Calculated properties

tetragonal K2BeGeSe4 [I-4]
functional: r²SCAN+rVV10 shifted to the HSE06 gap
photon energy hν at the 1 per micron onset of direct absorption: 3.15 eV
theoretical absorption onset relative to the band gap: 0.29 eV
photon energy hν at the 10 per micron onset of direct absorption: 3.39 eV
α at 589 nm (direct transitions only): 0.00 per μm
η_max of an ideal 0.5 μm thick solar cell (direct transitions only): 3.0 %